DFT results

Q: What does DFT-HSE06 give for Cd vacancy in Ag4CdSi2S7 (Cc) (remark: further charges may be stable)?
A: The (−1/−2) thermodynamic transition level above the valence band edge is 0.55 eV and the (−1/−2) thermodynamic transition level below the conduction band edge is 1.83 eV.

Q: What does DFT-r2SCAN give for the Ca$_{2}$InIr$_{3}$(01$\bar{1}$2) surface (R$\bar{3}$m)?
A: The electron work function is 3.6 eV.

Q: What does DFT-r2SCAN give for the CaCu$_{3}$S$_{3}$(11$\bar{2}$6) surface (R$\bar{3}$)?
A: The electron work function is 5.1 eV.

Q: What does r2SCANh give for MnPo (P4/nmm)?
A: The calculated minimum direct band gap is 2.40 eV, the ρ is 6.54 g/cm³ and the signed distance to the hull of all other phases (positive above) is -202 meV atom⁻¹.

Task: estimate the DFT-r2SCAN result for Al$_{3}$RuSc$_{4}$ (P4/mmm).
Answer: average frequency weighted by the Sc partial VDOS 212 1/cm, average frequency weighted by the Ru partial VDOS 149 1/cm and average frequency weighted by the Al partial VDOS 243 1/cm

Q: What does DFT-r2SCAN give for Ge$_{2}$Rh$_{2}$Sm (I4/mmm)?
A: The (ρλ)_max (worst transport axis) is 20.6 ×10⁻¹⁶ Ω m².

Task: estimate the HSE06 with spin–orbit coupling result for the In$_{0.8125}$Ga$_{0.1875}$As$_{0.6875}$P$_{0.3125}$–In$_{x}$Al$_{1-x}$As (x = 0.3125) heterointerface grown on InP(001).
Answer: conduction band lineup (In$_{0.3125}$Al$_{0.6875}$As measured from In$_{0.8125}$Ga$_{0.1875}$As$_{0.6875}$P$_{0.3125}$) 0.764 eV, valence band lineup (In$_{0.8125}$Ga$_{0.1875}$As$_{0.6875}$P$_{0.3125}$ measured from In$_{0.3125}$Al$_{0.6875}$As) 0.217 eV, calculated bandgap of In$_{0.8125}$Ga$_{0.1875}$As$_{0.6875}$P$_{0.3125}$ 0.728 eV and calculated bandgap of In$_{0.3125}$Al$_{0.6875}$As 1.71 eV

Task: estimate the r2SCAN with spin–orbit coupling result for Co$_{2}$CrIr (Cmcm).
Answer: spin contribution to the magnetization 0.23 T

Q: What does HSEsol+SOC give for the GaLa$_{2}$Ni$_{2}$(110) surface (Cmmm) (11.3 Å thin film)?
A: The electron work function is 2.5 eV.

Q: What does DFT-HSE06 give for CsP$_{2}$S$_{3}$ScSe$_{4}$ (C2)?
A: The calculated minimum direct band gap is 2.50 eV and the calculated band gap in the presence of spin-orbit coupling is 2.43 eV.

Task: estimate the SevenNet-0 (machine-learned potential) result for GeMg$_{3}$Se$_{8}$Zn$_{3}$ (C2/m) (remark: without LO-TO splitting).
Answer: highest Γ-point phonon frequency 266 1/cm

Task: estimate the r2SCAN shifted to the HSE06 gap result for FrLiCdO2 (C2/m).
Answer: refractive index in the long-wavelength limit 1.97, high-frequency dielectric constant ε$_{∞}$ 3.87, n(589 nm) 2.06, optical anisotropy Δn in the long-wavelength limit 0.082, refractive-index anisotropy at 589 nm 0.118 and lowest photon energy with direct absorption coefficient α$_{dir}$ ≥ 1 μm⁻¹ 2.61 eV